Y₃GaO₆ in Cmc2₁ by r2SCAN => mean coefficient of linear thermal expansion at 1000 K 9.8 ×10⁻⁶ K⁻¹, mean coefficient of linear thermal expansion at 1300 K 9.9 ×10⁻⁶ K⁻¹
ordered Sc₀.₁₂₅Al₀.₈₇₅N in Cm by r2SCAN => mean coefficient of linear thermal expansion at 200 K 1.7 ×10⁻⁶ K⁻¹, mean coefficient of linear thermal expansion at room temperature 3.2 ×10⁻⁶ K⁻¹, mean coefficient of linear thermal expansion at 400 K 4.2 ×10⁻⁶ K⁻¹, mean coefficient of linear thermal expansion at 500 K 4.7 ×10⁻⁶ K⁻¹, mean coefficient of linear thermal expansion at 700 K 5.3 ×10⁻⁶ K⁻¹, mean coefficient of linear thermal expansion at 1000 K 5.7 ×10⁻⁶ K⁻¹
Zr₅Ir₃ in P6₃/mcm by r2SCAN => mean coefficient of linear thermal expansion at 100 K 8.4 ×10⁻⁶ K⁻¹, mean coefficient of linear thermal expansion at 200 K 10.2 ×10⁻⁶ K⁻¹, mean coefficient of linear thermal expansion at room temperature 10.7 ×10⁻⁶ K⁻¹, mean coefficient of linear thermal expansion at 400 K 10.9 ×10⁻⁶ K⁻¹, mean coefficient of linear thermal expansion at 500 K 11.1 ×10⁻⁶ K⁻¹, mean coefficient of linear thermal expansion at 700 K 11.3 ×10⁻⁶ K⁻¹
cristobalite-like GeSe₂ in I4̄2d by r²SCAN+rVV10 => mean coefficient of linear thermal expansion at 1000 K 12.0 ×10⁻⁶ K⁻¹
C54 TiSi₂ in Fddd by r2SCAN => mean coefficient of linear thermal expansion at 1000 K 11.2 ×10⁻⁶ K⁻¹, mean coefficient of linear thermal expansion at 1300 K 11.3 ×10⁻⁶ K⁻¹